PBE0 predicts that a N dopant on an O site complexed with a Sr dopant on a La site in A-lanthanum oxide (remark: the host may rearrange around N_O–Sr_La(+2); the host may rearrange around N_O(+3); N_O(+3) may not be converged) has a binding energy of the complex (N_O³⁺ + Sr_La¹⁻ → (N_O-Sr_La)²⁺, energy cost of separating the pair) of 0.75 eV. HSE predicts that a Be dopant on a Ga site complexed with a H interstitial defect in CuAu-I ordered In₀.₅Ga₀.₅As (chemically ordered alloy) has a binding energy of the complex (Fermi level at the valence band maximum, energy cost of separating the pair) of 0.64 eV, a binding energy of the complex (Fermi level in the middle of the gap, energy cost of separating the pair) of 0.64 eV, a binding energy of the complex (Fermi level at the conduction band minimum, energy cost of separating the pair) of 0.64 eV and a binding energy of the complex (neutral pair from neutral constituents, energy cost of separating the pair) of 1.26 eV. HSE gives P on Si's site next to P on Si's site in beta-Si3N4 [P63/m] (remark: some electrons of P_Si–P_Si(-4) may be the host's own; P_Si–P_Si(-4) may not be converged; some electrons of P_Si(-3) may be the host's own) a binding energy of the complex (P_Si³⁻ + P_Si¹⁻ → (P_Si-P_Si)⁴⁻, energy cost of separating the pair) of -0.39 eV. HSE predicts that Zn on Ga's site next to a vacancy of Ga in wurtzite GaN [P63mc] (remark: Zn_Ga–v_Ga(+1) can rearrange into a lower defect; the host may rearrange around Zn_Ga–v_Ga(+1); Zn_Ga–v_Ga can rearrange into a lower defect) has a binding energy of the complex (Fermi level at the valence band maximum, energy cost of separating the pair) of 1.60 eV.